Y₄BiAs₂ [Cmcm, orthorhombic] / r2SCAN+rVV10 / E_hull 27 meV atom⁻¹ / cohesive energy per atom 5.08 eV per atom / DOS(EF) 0.51 per eV per atom / γ_bare 8.40 mJ/(mol K²) / crystal density 6.16 g/cm^3 / ΔHf (incl. SOC) -1.350 eV per atom
Ti5In2Ga [I4/mmm] / r2SCAN / E_hull 35 meV atom⁻¹ / cohesive energy per atom 4.17 eV per atom / DOS(EF) 0.77 per eV per atom / γ_bare 14.48 mJ/(mol K²) / crystal density 6.28 g/cm^3